Computed values

## SrRh2P2 (I4/mmm)
r²SCAN results
shortest Rh–P bond length: 2.35 angstrom
shortest Sr–P bond length: 3.26 angstrom

## calcite-type indium borate
r²SCAN results
In RMS displacement per axis at 298 K: 0.063 angstrom
B RMS displacement per axis at 298 K: 0.068 angstrom
O RMS displacement per axis at 298 K: 0.078 angstrom

## Y2CoRuSi2 (P-4m2)
r²SCAN results
volume per atom: 18.2 Å^3/atom

## (111) CsCl-type ZrZn surface, outermost layer a half-occupied layer of Zn, subsurface Zr
r²SCAN results
mean of the two principal surface stresses (tension positive): 1.4 N/m